Calculated properties

Task: estimate the r2SCAN result for tetragonal InRh<sub>2</sub>Sn [No. 139] (remark: metallic, and in good metals electrons carry most of the heat).
Answer: B/G ratio 3.63, longitudinal elastic wave velocity (v<sub>l</sub>) 4.54 km/s, v<sub>t</sub> 2.04 km/s, average elastic wave velocity v<sub>m</sub> 2.30 km/s, Θ<sub>D</sub> 268 K and theoretical minimum κ<sub>L</sub> 0.73 W/m·K

Q: What does r2SCAN give for tetragonal BaN<sub>2</sub>Ti [No. 129]?
A: The B/G ratio is 2.24, the longitudinal elastic wave velocity (v<sub>l</sub>) is 5.64 km/s, the v<sub>t</sub> is 2.98 km/s, the average elastic wave velocity v<sub>m</sub> is 3.33 km/s, the Θ<sub>D</sub> is 394 K and the theoretical minimum κ<sub>L</sub> is 1.0 W/m·K.

Task: estimate the r2SCAN result for La2Ni3RhGa4 [P-4m2] (remark: metallic, and in good metals electrons carry most of the heat).
Answer: B/G ratio 3.24, longitudinal elastic wave velocity (v<sub>l</sub>) 4.48 km/s, v<sub>t</sub> 2.09 km/s, average elastic wave velocity v<sub>m</sub> 2.36 km/s, Θ<sub>D</sub> 270 K and theoretical minimum κ<sub>L</sub> 0.71 W/m·K

Q: What does r2SCAN give for tetragonal HfIr<sub>4</sub>La<sub>2</sub>Si<sub>3</sub> [No. 115] (remark: metallic, and in good metals electrons carry most of the heat)?
A: The B/G ratio is 2.48, the longitudinal elastic wave velocity (v<sub>l</sub>) is 4.68 km/s, the v<sub>t</sub> is 2.40 km/s, the average elastic wave velocity v<sub>m</sub> is 2.69 km/s, the Θ<sub>D</sub> is 302 K and the theoretical minimum κ<sub>L</sub> is 0.75 W/m·K.

Q: What does r2SCAN give for tetragonal Mg<sub>3</sub>Pd<sub>4</sub>Sc [No. 123] (remark: metallic, and in good metals electrons carry most of the heat)?
A: The B/G ratio is 3.06, the longitudinal elastic wave velocity (v<sub>l</sub>) is 4.71 km/s, the v<sub>t</sub> is 2.25 km/s, the average elastic wave velocity v<sub>m</sub> is 2.53 km/s, the Θ<sub>D</sub> is 297 K and the theoretical minimum κ<sub>L</sub> is 0.80 W/m·K.

Task: estimate the r2SCAN result for orthorhombic MgRhSi<sub>3</sub> [No. 44] (remark: metallic, and in good metals electrons carry most of the heat).
Answer: B/G ratio 2.82, longitudinal elastic wave velocity (v<sub>l</sub>) 6.08 km/s, v<sub>t</sub> 2.98 km/s, average elastic wave velocity v<sub>m</sub> 3.35 km/s, Θ<sub>D</sub> 399 K and theoretical minimum κ<sub>L</sub> 1.1 W/m·K

Task: estimate the r2SCAN result for monoclinic Cr<sub>5</sub>InSe<sub>8</sub> [No. 12].
Answer: B/G ratio 1.79, longitudinal elastic wave velocity (v<sub>l</sub>) 4.07 km/s, v<sub>t</sub> 2.30 km/s, average elastic wave velocity v<sub>m</sub> 2.56 km/s, Θ<sub>D</sub> 274 K and theoretical minimum κ<sub>L</sub> 0.62 W/m·K

Q: What does r2SCAN give for LaRhPdP2 [P4/nmm] (remark: metallic, and in good metals electrons carry most of the heat)?
A: The B/G ratio is 2.20, the longitudinal elastic wave velocity (v<sub>l</sub>) is 5.49 km/s, the v<sub>t</sub> is 2.92 km/s, the average elastic wave velocity v<sub>m</sub> is 3.26 km/s, the Θ<sub>D</sub> is 375 K and the theoretical minimum κ<sub>L</sub> is 0.94 W/m·K.

Q: What does r²SCAN+rVV10 give for monoclinic Bi<sub>3</sub>Ca<sub>2</sub>Sn<sub>2</sub> [No. 12] (remark: metallic, and in good metals electrons carry most of the heat)?
A: The B/G ratio is 2.47, the longitudinal elastic wave velocity (v<sub>l</sub>) is 2.92 km/s, the v<sub>t</sub> is 1.49 km/s, the average elastic wave velocity v<sub>m</sub> is 1.67 km/s, the Θ<sub>D</sub> is 156 K and the theoretical minimum κ<sub>L</sub> is 0.32 W/m·K.

Q: What does r2SCAN give for Pt5InBi [P4/mmm] (remark: metallic, and in good metals electrons carry most of the heat)?
A: The B/G ratio is 3.64, the longitudinal elastic wave velocity (v<sub>l</sub>) is 3.70 km/s, the v<sub>t</sub> is 1.66 km/s, the average elastic wave velocity v<sub>m</sub> is 1.87 km/s, the Θ<sub>D</sub> is 212 K and the theoretical minimum κ<sub>L</sub> is 0.57 W/m·K.

Task: estimate the r²SCAN+rVV10 result for monoclinic As<sub>3</sub>Ba<sub>3</sub>Sc [No. 14].
Answer: B/G ratio 2.63, longitudinal elastic wave velocity (v<sub>l</sub>) 3.39 km/s, v<sub>t</sub> 1.70 km/s, average elastic wave velocity v<sub>m</sub> 1.91 km/s, Θ<sub>D</sub> 174 K and theoretical minimum κ<sub>L</sub> 0.35 W/m·K

Q: What does r2SCAN give for MnPd6Au [P4/mmm] (remark: metallic, and in good metals electrons carry most of the heat)?
A: The B/G ratio is 3.30, the longitudinal elastic wave velocity (v<sub>l</sub>) is 4.42 km/s, the v<sub>t</sub> is 2.05 km/s, the average elastic wave velocity v<sub>m</sub> is 2.31 km/s, the Θ<sub>D</sub> is 278 K and the theoretical minimum κ<sub>L</sub> is 0.77 W/m·K.